Calculated properties

matlockite-type BaFCl (space group P4/nmm)
functional: PET-MAD-S 1.6 (machine-learned potential)
cell volume (6 atoms): 140.7 Å³

half-Heusler NbIrGe (space group F-43m)
functional: optB88-vdW
unit-cell volume: 220.6 Å³
number of formula units Z: 4

orthorhombic In₇Si₂ (space group Cmcm)
functional: r2SCAN
conventional cell volume: 3627 Å³
number of atoms in the cell: 144

monoclinic SnGe₅Se₆ (space group Pm)
functional: PBEsol
unit cell volume (12 atoms): 273.4 Å³

Bi5SbTe6 (space group P3m1)
functional: GFN1-xTB (tight binding)
unit cell volume: 359.5 Å³
number of atoms in the cell: 12
volume per atom: 29.96 Å³

BaVS2H (space group P4/mmm)
functional: PBEsol
volume of the conventional unit cell (Z = 1): 90.14 Å³

trigonal BiSbS₂ (space group P3m1)
functional: PET-OMat-S+D3(BJ) (machine-learned potential)
unit-cell volume (12 atoms): 312.3 Å³

orthorhombic TaNaO₃ (space group Cmmm)
functional: PET-OMat-S (machine-learned potential)
unit cell volume (20 atoms): 263.9 Å³

MoCu (space group R-3m)
functional: PBEsol
unit cell volume (hexagonal axes): 82.01 Å³
number of atoms in the cell: 6

monoclinic BiCoZr₃ (space group P2₁/m)
functional: MACE-MPA-0 (machine-learned potential)
cell volume (10 atoms): 214.1 Å³

triclinic W₂La₂O₉ (space group P1̄)
functional: r2SCAN
unit-cell volume (26 atoms): 350.7 Å³

trigonal Zn₂KRbAs₂ (space group P3̄m1)
functional: revTPSS
cell volume (6 atoms): 160.8 Å³
volume per atom: 26.80 Å³